Computed values

At the r²SCAN+rVV10 level, tetragonal AlInZnSe₄ [I4̄] shows a bulk modulus of 42 GPa.
According to DFT (r2SCAN), monoclinic ZnCu₂SiTe₂S₂ [C2] has a bulk modulus of 69 GPa.